Simulation summary

tetragonal FeCo2AuN (P4/mmm); DFT (r2SCAN); E_hull 62 meV atom⁻¹; atomization energy per atom 4.49 eV per atom; density of states at the Fermi level 0.56 per eV per atom; γ_bare 6.55 mJ/(mol K²); crystal density 11.25 g/cm³; formation energy with SOC -0.038 eV per atom
orthorhombic Ta3Mo13 (Amm2); DFT (r2SCAN); E_hull 10 meV atom⁻¹; atomization energy per atom 6.16 eV per atom; density of states at the Fermi level 0.51 per eV per atom; γ_bare 19.0 mJ/(mol K²); crystal density 11.6 g/cm³; formation energy with SOC -0.101 eV per atom